With SCAN, we obtain for InGa2Al3P5N (space group Cm) a volume of the conventional unit cell of 460.9 Å³ and a number of formula units Z of 2.

Calculations on Pt (space group Fm-3m) with GFN1-xTB (tight binding) yield a volume of the conventional unit cell of 69.14 Å³, a number of atoms in the cell of 4 and a volume per atom of 17.29 Å³.

With r2SCAN+rVV10, we obtain for TiO (space group P-62m) a unit cell volume (Z = 3) of 61.14 Å³.

With PET-OMAD-S (machine-learned potential), we obtain for SrSi (space group Cmcm) a cell volume V (8 atoms) of 213.8 Å³ and a volume per atom of 26.73 Å³.